DFT results

Mn3PS8 in R-3m | r2SCAN+rVV10 | mean phonon frequency (Mn): 244 cm-1 | mean phonon frequency (P): 295 cm-1 | mean phonon frequency (S): 266 cm-1
P₂Te₄O₁₃ in P2₁/c, no. 14 | HSE06 | calculated layer band gap: 4.51 eV